DFT results

When LiHg2Cd8RuS12 (P1) is calculated with r2SCAN+rVV10, the volume of the conventional unit cell is 578.4 Å³, the number of formula units Z is 1 and the volume per atom is 24.10 Å³.

When Na2LiNbO4 (P-6m2) is calculated with DFT (PBE), the volume of the conventional unit cell is 103.8 Å³, the number of atoms in the cell is 8 and the volume per atom is 12.98 Å³.

We ran r2SCAN+U on LaCoSeO6 (P312) and found that its conventional cell volume (9 atoms) is 108.5 Å³ and its volume per atom is 12.06 Å³.

We ran GFN1-xTB (tight binding) on ordered Si0.5Ge0.25Sn0.25 (Cm) and found that its volume of the conventional unit cell (24 atoms) is 592.8 Å³.